Simulation summary

germanium diselenide in P-3m1, #164 by rVV10 → unit-cell volume (Z = 1) 70.62 Å³
TaZr3C4 in C2/m, #12 by r²SCAN → unit-cell volume (Z = 2) 200.0 Å³